First-principles data

crystal  space group  method  ε″ (interband, 0.5 eV)  ε″ (interband, 0.75 eV)  ε″ (interband, 1 eV)  ε″ (interband, 1.25 eV)  ε″ (interband, 1.5 eV)  ε″ (interband, 2 eV)
Ca5PtAu4  #123  DFT-r2SCAN  19  4.5  3.6  15  9.2  8.3